SrAg2SnSe4 (No. 23); r2SCAN+rVV10 and r2SCAN; elastic modulus c11 92.2 GPa; elastic modulus c12 38.9 GPa; elastic modulus c13 30.9 GPa; elastic modulus c22 46.2 GPa; elastic modulus c23 28.3 GPa; elastic modulus c33 49.1 GPa
ordered Mg0.8Zn0.2Se (No. 36), temperature: 300; Boltzmann equation in r2SCAN; mean κ_lat at T = 300 K obtained by solving the phonon Boltzmann equation with r2SCAN force constants 12.03 W/m·K; smallest principal value of the lattice thermal conductivity tensor at 300 K from the Boltzmann transport equation with r²SCAN 10.33 W/m·K; max-to-min anisotropy ratio of the phonon thermal conductivity at 300 K from r²SCAN BTE calculations 1.35; mean fractional phonon linewidth at T = 300 K from r²SCAN Boltzmann transport calculations 0.88 %; relative coherence contribution to the lattice thermal conductivity at 300 K (BTE, r2SCAN) 1.84 %
hcp thallium (10-10) on a tetragonal copper tungsten sulfide (001) substrate; r2SCAN+rVV10 (remark: this method failed a lab check: work of separation); separation work 0.39 J/m²
Si2N2O (Cmc21), P on Si's site next to P on Si's site; HSE06 (remark: some electrons of P_Si–P_Si(-4) may be the host's own; P_Si–P_Si(-4) may not be converged; shallow levels aren't counted); lowest stable charge state -4 e
Zr2Fe3Ni (No. 194); r²SCAN; formation energy per atom -0.20 eV atom⁻¹
AlVO3 (No. 1); HSE06; computed bandgap 2.16 eV
MgHf2Au3 (No. 123); revTPSS; electronic density of states near the Fermi level (within about 0.2 eV) 0.749 states/eV per atom
Ta4NiP (No. 97); r²SCAN; shear modulus of elasticity 145 GPa; modulus of elasticity 362 GPa